First-principles data

[PBEsol+SOC] La1 Pd1 Tl1 (#189): superconducting transition temperature for μ* = 0.10 = 1.7 K, superconducting transition temperature for μ* = 0.16 = 0.62 K
[DFT-r2SCAN] Cu1 Ge2 La1 (#63): superconducting transition temperature for μ* = 0.10 = 0.51 K, superconducting transition temperature for μ* = 0.16 = 0.00 K
[PBEsol+SOC] testibiopalladite (PdSbTe): superconducting transition temperature for μ* = 0.10 = 0.31 K, superconducting transition temperature for μ* = 0.16 = 0.00 K
[DFT-r2SCAN] Y4AsP2S (P2/m): superconducting transition temperature for μ* = 0.10 = 0.00 K, superconducting transition temperature for μ* = 0.16 = 0.00 K
[DFT-r2SCAN] Ti5Al2C3 (R-3m): superconducting transition temperature for μ* = 0.10 = 0.00 K, superconducting transition temperature for μ* = 0.16 = 0.00 K
[DFT-r2SCAN] Li2AgSn2 (I41/amd): superconducting transition temperature for μ* = 0.10 = 0.00 K, superconducting transition temperature for μ* = 0.16 = 0.00 K
[DFT-r2SCAN] Ti5Ru4Rh (P4/mmm): superconducting transition temperature for μ* = 0.10 = 0.23 K, superconducting transition temperature for μ* = 0.16 = 0.00 K
[DFT-r2SCAN] As1 Pd2 (#36): superconducting transition temperature for μ* = 0.10 = 1.5 K, superconducting transition temperature for μ* = 0.16 = 0.63 K
[PBEsol+SOC] Pt2 Sn3 (#194): superconducting transition temperature for μ* = 0.10 = 0.36 K, superconducting transition temperature for μ* = 0.16 = 0.00 K
[PBEsol+SOC] Cu3Au-type Ni3Sn: superconducting transition temperature for μ* = 0.10 = 0.00 K, superconducting transition temperature for μ* = 0.16 = 0.00 K
[PBEsol+SOC] L12 ScPt3 (Pm-3m): superconducting transition temperature for μ* = 0.10 = 0.00 K, superconducting transition temperature for μ* = 0.16 = 0.00 K
[DFT-r2SCAN] L21 ScPd2In: superconducting transition temperature for μ* = 0.10 = 0.74 K, superconducting transition temperature for μ* = 0.16 = 0.17 K